Simulation summary

Q: What does r²SCAN give for SnZrMg2 (space group P4/nmm)?
A: The unit-cell volume is 184.2 Å³, the number of formula units Z is 2 and the volume per atom is 23.03 Å³.